compound; space group; system; method; remark; result
Rh3InGe2; #194; -; r2SCAN meta-GGA; -; "closest Rh–Ge contact distance 2.46 Å; closest Rh–In contact distance 2.83 Å"
AlSb(110) [F-43m] covered by HoRh(100) [Pm-3m]; -; -; r2SCAN+rVV10; this method failed a lab check: work of separation; interface separation energy 2.99 J/m2
Li4NCl; #166; -0.5% (0001) biaxial strain; GGA-PBEsol; -; "min. optical phonon freq. at Γ (imag. as negative) 138.7 cm-1; κ_l,avg (300 K) 3.388 W m⁻¹ K⁻¹; 300 K lattice thermal conductivity (LTC) transverse to the c axis 3.713 W m⁻¹ K⁻¹; κ_L along the c axis at 300 K 2.737 W m⁻¹ K⁻¹; directionally averaged lattice thermal conductivity at 300 K without isotope scattering 3.427 W m⁻¹ K⁻¹"
SrPd3Hf4O12; #204; -; r2SCAN meta-GGA; -; "density-of-states mass of conduction electrons 3.1 m_0; N_c at 300 K 1.4e+20 per cm³; CB1–CB2 separation 0.00 eV; hole mass 7.3 m_0; valence band DOS mass 12 m_0; 300 K effective density of valence-band states N_V 1.1e+21 per cm³"
Fr3Te2Se2; #2; -; r2SCAN+rVV10; -; electronic DOS at the Fermi energy 0.60 per eV per atom
Mg2Au3; #43; -; r2SCAN meta-GGA; -; "Au 5d PDOS per atom integrated over occupied states 9.8; mean energy of the filled gold 5d states measured from the Fermi level -4.88 eV"
LuV2O6; #2; evaluated at temperature T = 600 K; r2SCAN+U; -; "phonon thermal conductivity in the a direction inside one 100 nm grain 2.0 W m⁻¹ K⁻¹; grain-interior phonon thermal conductivity parallel to b at 100 nm grain size 1.9 W m⁻¹ K⁻¹; phonon thermal conductivity in the c direction inside one 100 nm grain 2.7 W m⁻¹ K⁻¹"
Sr2ZnAl; #11; -; r2SCAN meta-GGA; -; "magnitude of C_Q(Al) 7.07 MHz; highest nuclear quadrupole resonance frequency of aluminum 1.95 MHz"
Fe6CoNi5; #10; -; PET-OMat-S (machine-learned potential); -; min. optical phonon freq. at Γ (imag. as negative) 101.4 cm-1
FeCo5Ga4; #123; -; r2SCAN meta-GGA; -; electronic DOS at the Fermi energy 0.26 per eV per atom
CeTeCl; #129; evaluated at temperature T = 600 K; r2SCAN+rVV10; -; "median mean free path of heat-carrying phonons 5.4 nm; v_median of heat-carrying phonons 2.2 km/s; thermal-conductivity-weighted median phonon lifetime 2.9 ps"
Sc3GeSe2; #71; -; r2SCAN meta-GGA; -; "phonon contribution to the Helmholtz free energy (T = 50 K) 32 meV/atom; phonon contribution to the Helmholtz free energy (T = 100 K) 30 meV/atom; phonon contribution to the Helmholtz free energy (T = 200 K) 13 meV/atom; phonon contribution to the Helmholtz free energy (T = 298 K) -15 meV/atom; phonon contribution to the Helmholtz free energy (T = 600 K) -142 meV/atom; phonon contribution to the Helmholtz free energy (T = 1000 K) -370 meV/atom"
Ga5N3As2; C2; -; GGA-PBEsol; -; theoretical electronic band gap 0.52 eV
ScTiIrZn; #216; -; r2SCAN meta-GGA; -; electronic DOS at the Fermi energy 0.49 per eV per atom
(NH4)2NbOF5; #15; -; r2SCAN+rVV10; -; "convex hull distance ΔE_hull 0.0 meV/atom; atomization energy per atom 4.18 eV atom⁻¹; density 2.68 g/cm³"
MoPt2Ge2Si; #26; -; r2SCAN meta-GGA; -; "real part of the dielectric function at 633 nm 13; imaginary part of the dielectric function at 633 nm 19"